DFT results

r²SCAN predicts that Y4SnSeS2 (P2/m) has a colour parameter L* of 65, an a* of 1, a CIE 1976 b* coordinate of -1 and a chroma C* of 1.

r²SCAN gives Zn$_{2}$CuPd$_{4}$Y (R$\bar{3}$m) a colour parameter L* of 79, an a* of 2, a CIE 1976 b* coordinate of 4 and a chroma C* of 5.

r²SCAN gives AlGaAg$_{3}$ (Cmcm) a colour parameter L* of 88, an a* of 1, a CIE 1976 b* coordinate of 1 and a chroma C* of 2.

r²SCAN gives CuNbZr$_{2}$ (P4/mmm) a colour parameter L* of 79, an a* of 2, a CIE 1976 b* coordinate of 3 and a chroma C* of 4.

r²SCAN+rVV10 predicts that La4C2Br5 (Immm) has a colour parameter L* of 60, an a* of -6, a CIE 1976 b* coordinate of 1 and a chroma C* of 6.

r²SCAN gives Al$_{2}$Pd$_{2}$Y (I4/mmm) a colour parameter L* of 87, an a* of -2, a CIE 1976 b* coordinate of 26 and a chroma C* of 26.

r²SCAN predicts that Sc6GeSb2Te3 (C2/m) has a colour parameter L* of 68, an a* of 1, a CIE 1976 b* coordinate of 2 and a chroma C* of 2.

r²SCAN gives Ga$_{2}$MgSrSi (Imm2) a colour parameter L* of 78, an a* of -1, a CIE 1976 b* coordinate of -5 and a chroma C* of 5.

r²SCAN predicts that Pt4GeSi (P4/mmm) has a colour parameter L* of 82, an a* of 0.00, a CIE 1976 b* coordinate of 7 and a chroma C* of 7.

r²SCAN predicts that Pd$_{5}$RhTi$_{2}$ (Pbam) has a colour parameter L* of 85, an a* of 0.00, a CIE 1976 b* coordinate of 3 and a chroma C* of 4.

r²SCAN gives ordered Ba$_{0.25}$Sr$_{0.75}$Al$_{2}$ (P3m1) a colour parameter L* of 79, an a* of 1, a CIE 1976 b* coordinate of -1 and a chroma C* of 1.

r²SCAN predicts that Zn$_{6}$CuPtBa$_{2}$ (R$\bar{3}$m) has a colour parameter L* of 80, an a* of -1, a CIE 1976 b* coordinate of 13 and a chroma C* of 13.

r²SCAN predicts that IrZr$_{4}$Si (P4/mcc) has a colour parameter L* of 78, an a* of -2, a CIE 1976 b* coordinate of 10 and a chroma C* of 10.

r²SCAN gives Mo$_{7}$Nb (P4/mmm) a colour parameter L* of 82, an a* of 0.00, a CIE 1976 b* coordinate of 0.00 and a chroma C* of 0.00.

r²SCAN predicts that AlAu$_{4}$La (Cmmm) has a colour parameter L* of 81, an a* of -1, a CIE 1976 b* coordinate of 22 and a chroma C* of 22.

r²SCAN predicts that Fe$_{2}$MnCrN (P4/mmm) has a colour parameter L* of 76, an a* of -1, a CIE 1976 b* coordinate of 0.00 and a chroma C* of 1.